Simulation summary

Yb2MoN4 (ytterbium molybdenum nitride) in Pnma was studied in r²SCAN, where its cell volume (Z = 4) equals 409.6 Å³.

MgHgZnS3 (magnesium mercury zinc sulfide) in P3m1 was studied in PET-MAD-S 1.6+D3(BJ) (machine-learned potential), where its unit cell volume (12 atoms) equals 268.2 Å³.

Zn2ZrTiO6 (zinc zirconium titanium oxide) in C2/m was studied in MACE-MPA-0 (machine-learned potential), where its volume of the unit cell equals 259.4 Å³ and its number of atoms in the cell equals 20.

Within PET-OMat-S (machine-learned potential), GaPb3 in Fm-3m is found to have a unit cell volume of 472.9 Å³, a number of atoms in the cell of 16 and a volume per atom of 29.56 Å³.

LiNbO3-type LiTaO3 was studied in PBEsol, where its cell volume V (hexagonal axes, Z = 6) equals 315.8 Å³.

Within PBE, Fe4Pt in I4/mmm is found to have a unit-cell volume (Z = 2) of 126.9 Å³ and a volume per atom of 12.69 Å³.

CsUTiTe5 (cesium uranium titanium telluride) in Pmma was studied in r²SCAN, where its volume of the conventional unit cell equals 561.3 Å³ and its number of formula units Z equals 2.

Li3La3Pd2PtSi3 in Imm2 was studied in r²SCAN, where its cell volume V (24 atoms) equals 458.5 Å³.

CaVAs2O8 in C2/m was studied in MACE-MPA-0 (machine-learned potential), where its cell volume (24 atoms) equals 324.7 Å³ and its volume per atom equals 13.53 Å³.

Within HSE06+D3(BJ), CuH4WNS4 in I-4 is found to have a unit cell volume (22 atoms) of 330.3 Å³.

Within AM05, HgSnSe (mercury tin selenide) in P3m1 is found to have a unit cell volume (3 atoms) of 80.92 Å³ and a volume per atom of 26.97 Å³.

Ga2AlP3 in P3m1 was studied in PBEsol, where its cell volume (6 atoms) equals 121.3 Å³ and its volume per atom equals 20.22 Å³.

Within r²SCAN, Na2ZnGeCl6 in R3 is found to have a conventional cell volume (hexagonal axes) of 778.3 Å³ and a number of formula units Z of 3.

Within r2SCAN+U, CoGeF8 in P-1 is found to have a conventional cell volume (10 atoms) of 121.8 Å³ and a volume per atom of 12.18 Å³.

Within HSE06, RbMgP in P4/nmm is found to have a conventional cell volume (6 atoms) of 160.8 Å³.

Within SG4, Rb2Zn2H4ClF in I4/mmm is found to have a unit cell volume (Z = 2) of 302.3 Å³.

Within PET-MAD-S 1.6 (machine-learned potential), Cs4TlF5 (cesium thallium fluoride) in I4 is found to have a unit cell volume (Z = 2) of 520.0 Å³.

Within r²SCAN, Y20MnSi11 (yttrium manganese silicide) in Amm2 is found to have a unit cell volume of 1594 Å³ and a number of atoms in the cell of 64.

Within r²SCAN, Ni3Cu2Al in P-3m1 is found to have a volume of the conventional unit cell (Z = 2) of 133.7 Å³ and a volume per atom of 11.14 Å³.

BaAcAl6 in P4/nmm was studied in r²SCAN, where its unit cell volume (16 atoms) equals 396.0 Å³.

LiZnMn2Te4 (lithium zinc manganese telluride) in I-4 was studied in PBE, where its volume of the unit cell equals 485.6 Å³, its number of atoms in the cell equals 16 and its volume per atom equals 30.35 Å³.

Within EAM (force field), intermetallic CoAl4 in I4/m is found to have a cell volume (Z = 2) of 154.5 Å³.

MgLa2HfO6 in R-3 was studied in r²SCAN, where its cell volume V (hexagonal axes, 30 atoms) equals 392.1 Å³.

intermetallic YAuCu4 in F-43m was studied in PBE, where its volume of the conventional unit cell (Z = 4) equals 365.1 Å³.